{"compound": "NiGaAl", "space_group": "F-43m", "method": "the learned potential PET-OMATPES, at its own relaxed structure and not DFT's", "mean atomic volume of the MLFF-optimized structure [A^3/atom]": 14.78, "formation energy ΔEf with structures relaxed and evaluated by a machine-learned interatomic potential [eV atom⁻¹]": -0.408, "energy relative to competing phases from a machine-learning potential at its own optimized geometries [meV/atom]": 62}
{"compound": "GdTl8Ge", "space_group": "Cmcm", "method": "the learned potential PET-OMATPES, at its own relaxed structure and not DFT's", "mean atomic volume of the MLFF-optimized structure [A^3/atom]": 28.77, "formation energy ΔEf with structures relaxed and evaluated by a machine-learned interatomic potential [eV atom⁻¹]": -0.164, "energy relative to competing phases from a machine-learning potential at its own optimized geometries [meV/atom]": 22}
{"compound": "La6Ru3Bi2", "space_group": "C2/m", "method": "the learned potential PET-MAD, at its own relaxed structure and not DFT's", "mean atomic volume of the MLFF-optimized structure [A^3/atom]": 30.46, "formation energy ΔEf with structures relaxed and evaluated by a machine-learned interatomic potential [eV atom⁻¹]": -0.479, "energy relative to competing phases from a machine-learning potential at its own optimized geometries [meV/atom]": 179}
{"compound": "Li5Pt2P2", "space_group": "R-3m", "method": "the learned potential PET-MAD, at its own relaxed structure and not DFT's", "mean atomic volume of the MLFF-optimized structure [A^3/atom]": 13.76, "formation energy ΔEf with structures relaxed and evaluated by a machine-learned interatomic potential [eV atom⁻¹]": -0.765, "energy relative to competing phases from a machine-learning potential at its own optimized geometries [meV/atom]": 36}
{"compound": "Li9Mn2P4Cl", "space_group": "I4/m", "method": "the learned potential PET-OMATPES, at its own relaxed structure and not DFT's", "mean atomic volume of the MLFF-optimized structure [A^3/atom]": 16.04, "formation energy ΔEf with structures relaxed and evaluated by a machine-learned interatomic potential [eV atom⁻¹]": -0.898, "energy relative to competing phases from a machine-learning potential at its own optimized geometries [meV/atom]": 23}